Compound  Symmetry  Case  Method  Result
Zr2MnRu  P4/mmm  Ru-99 Moessbauer spectrometry  DFT (r2SCAN)  Ru Mössbauer isomer shift with respect to ruthenium metal 0.08 mm/s; Ru quadrupole interaction eQV_zz -0.17 mm/s; V_zz(Ru) -2.20 ×10²¹ V/m²; EFG asymmetry parameter η at the Ru site 0.00
BaCaRu2Si2  P4mm  Ru-99 Moessbauer spectrometry  DFT (r2SCAN)  Ru Mössbauer isomer shift with respect to ruthenium metal -0.33 mm/s; Ru quadrupole interaction eQV_zz 0.73 mm/s; V_zz(Ru) 9.45 ×10²¹ V/m²; EFG asymmetry parameter η at the Ru site 0.11
V4RuIr5  P4/mmm  Ru-99 Moessbauer spectrometry  DFT (r2SCAN)  Ru Mössbauer isomer shift with respect to ruthenium metal -0.14 mm/s; Ru quadrupole interaction eQV_zz -0.12 mm/s; V_zz(Ru) -1.49 ×10²¹ V/m²; EFG asymmetry parameter η at the Ru site 0.00
YMnRu  Imma  Ru-99 Moessbauer spectrometry  DFT (r2SCAN)  Ru Mössbauer isomer shift with respect to ruthenium metal 0.05 mm/s; Ru quadrupole interaction eQV_zz -0.37 mm/s; V_zz(Ru) -4.76 ×10²¹ V/m²; EFG asymmetry parameter η at the Ru site 0.39
La8CoNi2Ru  P2/m  Ru-99 Moessbauer spectrometry  DFT (r2SCAN)  Ru Mössbauer isomer shift with respect to ruthenium metal 0.38 mm/s; Ru quadrupole interaction eQV_zz 0.60 mm/s; V_zz(Ru) 7.70 ×10²¹ V/m²; EFG asymmetry parameter η at the Ru site 0.70
CrMnRu4Ga2  P4/mmm  Ru-99 Moessbauer spectrometry  DFT (r2SCAN)  Ru Mössbauer isomer shift with respect to ruthenium metal -0.33 mm/s
La6Ru2In  C2/m  Ru-99 Moessbauer spectrometry  DFT (r2SCAN)  Ru Mössbauer isomer shift with respect to ruthenium metal -0.04 mm/s; Ru quadrupole interaction eQV_zz 1.15 mm/s; V_zz(Ru) 14.8 ×10²¹ V/m²; EFG asymmetry parameter η at the Ru site 0.07
CsLiRuF6  P312  Ru-99 Moessbauer spectrometry  DFT (r2SCAN)  Ru Mössbauer isomer shift with respect to ruthenium metal -0.33 mm/s; Ru quadrupole interaction eQV_zz -1.96 mm/s; V_zz(Ru) -25.3 ×10²¹ V/m²; EFG asymmetry parameter η at the Ru site 0.00
PdGeRuO6  P4_2nm  Ru-99 Moessbauer spectrometry  DFT (r2SCAN)  Ru Mössbauer isomer shift with respect to ruthenium metal -0.17 mm/s; Ru quadrupole interaction eQV_zz 1.17 mm/s; V_zz(Ru) 15.1 ×10²¹ V/m²; EFG asymmetry parameter η at the Ru site 0.09
CaRu(PO4)2  C2/m  Ru-99 Moessbauer spectrometry  DFT (r2SCAN)  Ru Mössbauer isomer shift with respect to ruthenium metal -0.32 mm/s; Ru quadrupole interaction eQV_zz -1.32 mm/s; V_zz(Ru) -17.1 ×10²¹ V/m²; EFG asymmetry parameter η at the Ru site 0.78
La3Ru2Zn9  Immm  Ru-99 Moessbauer spectrometry  DFT (r2SCAN)  Ru Mössbauer isomer shift with respect to ruthenium metal -0.37 mm/s; Ru quadrupole interaction eQV_zz -0.31 mm/s; V_zz(Ru) -3.95 ×10²¹ V/m²; EFG asymmetry parameter η at the Ru site 0.71
RuIrGa2  P4/mmm  Ru-99 Moessbauer spectrometry  DFT (r2SCAN)  Ru Mössbauer isomer shift with respect to ruthenium metal -0.64 mm/s; Ru quadrupole interaction eQV_zz -0.33 mm/s; V_zz(Ru) -4.30 ×10²¹ V/m²; EFG asymmetry parameter η at the Ru site 0.00